According to HSE06, with r2SCAN's spin-orbit correction, Ga5P3Se3 (Pmm2) (wavelength: 430, thickness: 400, diameter: 20, bias: 0.8, gap: HSE06, bands: semilocal) has a calculated absorber energy bandgap (E_g) in the photodiode of 1.60 eV. According to HSE06, with r2SCAN's spin-orbit correction, orthorhombic LaYO3 (Pnma) has a calculated absorber energy bandgap (E_g) in the photodiode of 6.32 eV.